Computed values

We ran Hartree-Fock on KNa₂Cu₃P₂ (R-3m, No. 166) and found that its cell volume (hexagonal axes) is 560.8 Å³ and its number of atoms in the cell is 24.
We ran r2SCAN on In2AlNP2 (Imm2) and found that its volume of the unit cell is 237.1 Å³ and its number of atoms in the cell is 12.
We ran HSE12 on Ru₂CuAl₃ (P4/mmm, No. 123) and found that its unit cell volume is 78.89 Å³ and its number of formula units Z is 1.
We ran PET-MAD-S 1.6 (machine-learned potential) on Ga3AlP4 (P-43m) and found that its cell volume V is 162.5 Å³ and its number of atoms in the cell is 8.